| Formula | Symmetry | Case | Theory | Remark | Result |
|---|---|---|---|---|---|
| amorphous Ta85Al15 oxide | - | - | r2SCAN+rVV10 | a learned potential made the glass | harmonic heat capacity (500 K) 0.373 J/(g K); harmonic heat capacity (600 K) 0.387 J/(g K) |
| monoclinic FHoO3Se | P21/c | - | r2SCAN meta-GGA | 4f levels left out | energy above hull 0.0 meV/atom; density 6.50 g/cm³ |
| SrCu2GeS4 | I-42m | - | r2SCAN meta-GGA | - | formation energy -0.90 eV/atom |
| TiAu2 | I4/mmm | - | HSE06 hybrid DFT | - | magnetic moment 0.04 μB/atom |
| cubic HgRh2Se4 | Fd-3m | mercury interstitial, in the growth limit that most favours this defect | r2SCAN with HSE06 band edges | - | formation energy with Fermi level at valence band top (charge +1) 1.51 eV; formation energy with Fermi level at valence band top (charge 0) 2.10 eV; formation energy with Fermi level at valence band top (charge -1) 3.38 eV; formation energy with Fermi level at valence band top (charge -2) 4.80 eV |
| BiSbTe3 | P2/m | holes | HSE06+SOC | - | highest power factor over relaxation time (300 K) 19 ×10¹⁰ W/(m K² s); highest power factor over relaxation time (600 K) 35 ×10¹⁰ W/(m K² s) |
| LiZnAs | P63/mmc | - | PET-OMAD-S (machine-learned potential) | - | formation energy -0.39 eV/atom |
| monoclinic Br3Rh | C2/m | - | r2SCAN+rVV10 | - | volume 25.9 Å³/atom |
| (211)-oriented orthorhombic B4FeSc surface | Pbam | top layer B4FeSc, then B4FeSc | r2SCAN meta-GGA | - | work function 4.53 eV |
| orthorhombic In5SnY2 | Pbam | - | r2SCAN meta-GGA | - | volume 24.8 Å³/atom |
| Ba2TaVO6 | I4/mmm | - | r2SCAN+U | - | largest spin moment within a sphere 1.51 μB |
| trigonal In3Pd2 | P-3m1 | uniaxial strain ε = +2% along [11-20] | PET-OMat-S (machine-learned potential) | - | volume 21.0 Å³/atom |
| rhombohedral C3In2N6 | R-3c | nitrogen-on-indium antisite defect | r2SCAN with HSE06 band edges | - | unpaired electrons (charge +2) 0.00; unpaired electrons (charge 0) 0.00; unpaired electrons (charge -1) 1; unpaired electrons (charge -2) 0.00 |
| tetragonal O10SiV4 | P42/m | - | r2SCAN+U | - | density 4.62 g/cm³; energy above competing phases 63 meV/atom |
| tetragonal AuCaGa6 | P4/mmm | lithium on the gold site, 1/4 substitution | HSE06 hybrid DFT | - | density of states within about 0.4 eV of the Fermi level 0.246 states/eV per atom |
| trigonal Cl6LiRbTh | P-31c | - | r2SCAN+rVV10 | - | calculated band gap 5.36 eV |
| CdZrSi2O7 | C2 | -4.5% uniaxial strain along [100] | G0W0+BSE | - | binding energy of the lowest direct exciton 0.604 eV; energy of the lowest bright exciton 5.961 eV; refractive index at 589 nm with excitons 1.836 |
| orthorhombic MgSc2 | Cmcm | - | r2SCAN+rVV10 | - | volume 23.8 Å³/atom |
| ScRhNiZn | F-43m | neutral Rh-on-Sc antisite, 32-atom cell | r2SCAN meta-GGA | - | density of states within about 0.4 eV of the Fermi level 0.484 states/eV per atom |
| Ir6Sn5B2 | P-62m | holes | r2SCAN+SOC | The undoped crystal's own electrons and holes change the coefficient by 10 μV/K or more up to 10²¹ per cm³ at 300 K, up to 10²¹ at 600 K and up to 10²¹ at 900 K, and the second set's often at heavier doping and lower temperature too. Those values, of which some even have their sign reversed, hang on the overlap, and on giving electrons and holes the same relaxation time. r2SCAN can close a real gap. HSE06 gives these bands no gap | Seebeck coefficient at 600 K (doping 1e+18 per cm³) 1 μV/K; Seebeck coefficient at 600 K (doping 1e+19 per cm³) 1 μV/K; Seebeck coefficient at 600 K (doping 1e+20 per cm³) 1 μV/K; Seebeck coefficient at 600 K (doping 1e+21 per cm³) 10 μV/K |
| orthorhombic Mg3Zn13 | Amm2 | - | r2SCAN meta-GGA | - | plasma frequency 8.29 eV; rms Fermi velocity 11.7 ×10⁵ m/s; resistivity times mean free path 8.84 ×10⁻¹⁶ Ω m²; lowest plasma frequency 8.27 eV; highest plasma frequency 8.32 eV; resistivity times mean free path along best axis 8.73 ×10⁻¹⁶ Ω m² |
| columbite-type NiO6V2 | - | T/K = 300 | r2SCAN+U | - | lattice thermal conductivity 6.1 W/(m K); isotopically pure lattice thermal conductivity 6.1 W/(m K); lattice thermal conductivity in 100 nm grains 4.5 W/(m K); lattice thermal diffusivity 2.0 mm²/s; isochoric heat capacity 3.04 MJ/(m³ K); heat capacity weighted anharmonic linewidth percent of frequency 2.0 |
| triclinic PrP3O9·5H2O | P-1 | - | r2SCAN+rVV10 | 4f levels left out | calculated band gap 6.05 eV |
| orthorhombic CF2O3Pb2 | Pbcn | - | r2SCAN meta-GGA | - | energy above hull 0.0 meV/atom; cohesive energy 4.84 eV/atom; density 7.40 g/cm³; formation energy with spin-orbit coupling -1.808 eV/atom |